Computed values

| crystal | symmetry | method | result |
|---|---|---|---|
| rocksalt KBr | No. 225 | r2SCAN+rVV10, at 300 K with vibrations | cell volume V (Z = 4) 288.9 Å³ |
| Mg₃ZnS₄ (magnesium zinc sulfide) | No. 166 | HISS+SOC | volume of the conventional unit cell (hexagonal axes) 411.0 Å³; number of formula units Z 3 |
| tetragonal CaTiO₃ | No. 140 | HSE06 | unit-cell volume 222.4 Å³; number of atoms in the cell 20 |
| LiCuS (lithium copper sulfide) | No. 187 | SG4 | unit cell volume (3 atoms) 45.29 Å³ |
| LaAl | Cmcm | LDA | volume of the unit cell 395.7 Å³; number of atoms in the cell 16 |
| SnHfO₃ (tin hafnium oxide) | No. 160 | PBEsol | cell volume (hexagonal axes, 15 atoms) 213.1 Å³; volume per atom 14.21 Å³ |
| TaVC₂ (tantalum vanadium carbide) | No. 123 | SCAN | volume of the unit cell (4 atoms) 40.30 Å³ |
| Ba2ZnBi2 | Cmc21 | MACE-MPA-0 (machine-learned potential) | unit cell volume 792.3 Å³; number of atoms in the cell 20 |
| Mg₃HgZn₄S₈ (magnesium mercury zinc sulfide) | No. 156 | PET-MAD-S 1.6 (machine-learned potential) | unit cell volume 344.4 Å³; number of formula units Z 1 |
| La-Y-Ag compound LaY₄Ag | No. 123 | HSE06 | cell volume V 190.1 Å³; number of atoms in the cell 6; volume per atom 31.68 Å³ |
| ScInGaAlS₆ | No. 146 | SevenNet-0+D3(BJ) (machine-learned potential) | conventional cell volume (hexagonal axes) 579.2 Å³; number of formula units Z 3 |
| IrGa2Al6 | P-62m | HSE06 | unit cell volume 149.1 Å³; number of formula units Z 1; volume per atom 16.57 Å³ |
| CeSiBO5 | P31 | r2SCAN+U | conventional cell volume (24 atoms) 272.9 Å³ |
| Zr₃Te₄S₂ | No. 156 | r2SCAN | volume of the conventional unit cell (9 atoms) 267.4 Å³ |
| CmCd₃P₃ | No. 194 | r2SCAN | unit-cell volume (14 atoms) 330.1 Å³ |
| γ-CuBr | - | PBEsol | volume of the conventional unit cell 174.2 Å³; number of formula units Z 4 |
| AgBiTe₂ (silver bismuth telluride) | No. 10 | r2SCAN+rVV10 | volume of the unit cell 259.6 Å³; number of atoms in the cell 8 |
| Pd3Mg | R-3m | PBEsol | cell volume (hexagonal axes) 178.8 Å³; number of atoms in the cell 12 |
| CaYGaGeO₆ | No. 6 | r2SCAN+rVV10 | cell volume V 212.8 Å³; number of atoms in the cell 20; volume per atom 10.64 Å³ |
| FeCo5Ni6 | Immm | r2SCAN | cell volume (24 atoms) 257.3 Å³ |
| Rh | - | PBE | unit cell volume 56.66 Å³; number of atoms in the cell 4; volume per atom 14.16 Å³ |
| C₅H₉NO₃S | No. 1 | PET-OMat-S+D3(BJ) (machine-learned potential) | cell volume (19 atoms) 171.9 Å³; volume per atom 9.050 Å³ |
| Ta2Fe2SnTe | P-4m2 | r2SCAN+rVV10 | unit cell volume (6 atoms) 102.7 Å³; volume per atom 17.12 Å³ |
| Mg-W-Pd compound Mg₂WPd₉ | No. 123 | r2SCAN | cell volume 181.1 Å³; number of formula units Z 1 |
| Sc3Au2Zn | P4/mmm | MS-PBEl | cell volume (Z = 1) 115.7 Å³ |
| Ti₄GaSiN₂ | No. 187 | PBEsol | unit cell volume 98.83 Å³; number of atoms in the cell 8 |
| TeSO6 | P-1 | r2SCAN | cell volume V (Z = 2) 215.8 Å³; volume per atom 13.49 Å³ |
| Rb₂RuCl₂F₄ | No. 12 | r2SCAN+rVV10 | unit-cell volume (Z = 2) 365.2 Å³; volume per atom 20.29 Å³ |
| CaSnSe₂ (calcium tin selenide) | No. 123 | SevenNet-l3i5 (machine-learned potential) | volume of the conventional unit cell 109.0 Å³; number of atoms in the cell 4 |
| rock-salt ZnO | Fm-3m | PBEsol+D3(BJ) | conventional cell volume (8 atoms) 75.98 Å³ |
| Zn₂Sn₂AsSb₃ | No. 5 | r2SCAN+D3(BJ)+SOC | volume of the unit cell 470.1 Å³; number of formula units Z 2 |
| CaMgSi₂N₄ | No. 82 | r2SCAN | unit cell volume (16 atoms) 180.5 Å³ |